LDA gives orthorhombic zirconium titanium vanadium silicide (Zr$_{2}$TiVSi$_{4}$) (space group Pmm2, orthorhombic) a volume of the conventional unit cell (Z = 1) of 124.4 Å³ and a volume per atom of 15.55 Å³. r²SCAN+rVV10 predicts that monoclinic Ag$_{16}$Hg$_{8}$FeSn$_{7}$Se$_{8}$S$_{24}$ (space group Cm, monoclinic) has a volume of the conventional unit cell (128 atoms) of 3164 Å³. r²SCAN+rVV10 predicts that orthorhombic Sc$_{2}$CoCuSn$_{2}$ intermetallic (space group Pmc2$_{1}$, orthorhombic) has a volume of the conventional unit cell (12 atoms) of 222.8 Å³ and a volume per atom of 18.57 Å³. r²SCAN predicts that hexagonal LaMgTl intermetallic (space group P$\bar{6}$2m, hexagonal) has a volume of the conventional unit cell of 257.8 Å³, a number of atoms in the cell of 9 and a volume per atom of 28.65 Å³. PBEsol predicts that tetragonal cesium lithium indium iodide (Cs$_{2}$LiInI$_{6}$) (space group P4/mmm, tetragonal) has a volume of the conventional unit cell of 409.8 Å³, a number of formula units Z of 1 and a volume per atom of 40.98 Å³. r²SCAN predicts that cubic iron gallium oxide (Fe$_{2}$GaO$_{4}$) (space group Fd$\bar{3}$m, cubic) has a volume of the conventional unit cell of 586.9 Å³, a number of atoms in the cell of 56 and a volume per atom of 10.48 Å³. r²SCAN gives rhombohedral calcium hafnium nitride (CaHfN$_{2}$) (space group R$\bar{3}$m, rhombohedral) a volume of the conventional unit cell (hexagonal axes) of 155.6 Å³ and a number of formula units Z of 3. SevenNet-0 (machine-learned potential) predicts that trigonal rubidium cesium platinum fluoride (RbCsPtF$_{6}$) (space group P312, trigonal) has a volume of the conventional unit cell (Z = 1) of 210.0 Å³ and a volume per atom of 23.33 Å³. r²SCAN+U predicts that perovskite NaUO$_{3}$ has a volume of the conventional unit cell of 282.4 Å³ and a number of atoms in the cell of 20. rVV10 predicts that orthorhombic ScTiNO$_{2}$ (space group I2$_{1}$2$_{1}$2$_{1}$, orthorhombic) has a volume of the conventional unit cell of 222.3 Å³ and a number of formula units Z of 4. rVV10 predicts that AgH4C2N3S2 (space group P21/c) has a volume of the conventional unit cell of 618.0 Å³, a number of atoms in the cell of 48 and a volume per atom of 12.88 Å³. r²SCAN+U predicts that orthorhombic VB$_{4}$O$_{7}$ (space group Cmcm, orthorhombic) has a volume of the conventional unit cell (48 atoms) of 371.5 Å³. r²SCAN gives rhombohedral MnFe$_{2}$Al$_{4}$ intermetallic (space group R$\bar{3}$m, rhombohedral) a volume of the conventional unit cell (hexagonal axes) of 294.3 Å³ and a number of atoms in the cell of 21. SevenNet-l3i5+D3(BJ) (machine-learned potential) predicts that rhombohedral gallium aluminum phosphide (GaAlP$_{2}$) (space group R3m, rhombohedral) has a volume of the conventional unit cell (hexagonal axes, 12 atoms) of 241.6 Å³. PBE gives orthorhombic strontium lanthanum cobalt oxide (SrLaCoO$_{4}$) (space group Cmcm, orthorhombic) a volume of the conventional unit cell of 366.4 Å³ and a number of formula units Z of 4. PET-OMAD-S (machine-learned potential) predicts that trigonal Mg$_{2}$Ti$_{4}$CN (space group P$\bar{3}$m1, trigonal) has a volume of the conventional unit cell (Z = 1) of 116.9 Å³.